Calculated properties

barium telluride (100) [Fm-3m] on silicon(100) [Fd-3m] by r²SCAN+rVV10 with HSE06 band edges => E_v(film) - E_v(substrate) -0.841 eV, E_c(film) - E_c(substrate) 0.0873 eV
amorphous Ge6Se94 by r²SCAN+rVV10 (remark: a learned potential made the glass) => average Born effective charge of Ge 2.36 e, average Born effective charge of Se -0.15 e
CuInGa4Se8 [P-42m, #111], (001)-oriented surface, terminated by a half-occupied layer of Cu over 2 Se, from the bulk band edges by DFT-HSE06 => surface electron affinity 4.4 eV
cubic Co3O4 by r²SCAN+U => B/G ratio 2.48, longitudinal sound velocity 7.47 km s⁻¹, shear sound velocity 3.83 km s⁻¹, Debye velocity 4.29 km s⁻¹, Θ_D 604 K, minimum lattice thermal conductivity 1.9 W/(m K) [experiment: Debye temperature = 525 K (298 K, diffraction, neutron temperature factor)]